Calculated properties

At the WC level, Mg3ZnSe4 (R-3m) shows a cell volume (hexagonal axes, 24 atoms) of 488.7 Å³ and a volume per atom of 20.36 Å³. At the DFT-r2SCAN level, Zn₃In₂O₄ (R3̄m) shows a cell volume (hexagonal axes, Z = 12) of 1547 Å³. At the DFT-r2SCAN level, BaRh3In2 (P6/mmm) shows a cell volume (6 atoms) of 126.1 Å³ and a volume per atom of 21.01 Å³. According to PET-OMat-S+D3(BJ) (machine-learned potential), Mg₂SnO₄ (C2/m) has a cell volume of 179.8 Å³ and a number of atoms in the cell of 14.